DFT results

Calculations on Hf15Y12N28 [R-3m] with DFT (r2SCAN) yield a volume of the unit cell (hexagonal axes, Z = 3) of 2109 Å³. With MEAM (force field), we obtain for FeCo4 [Immm] a cell volume (Z = 2) of 112.5 Å³ and a volume per atom of 11.25 Å³. With DFT (PBE), we obtain for Sn2Ir3Mn3 [P4mm] a conventional cell volume of 126.4 Å³, a number of atoms in the cell of 8 and a volume per atom of 15.79 Å³. With DFT (PBEsol), we obtain for Cu2LaSi [R-3m] a unit cell volume (hexagonal axes) of 215.3 Å³ and a number of formula units Z of 3.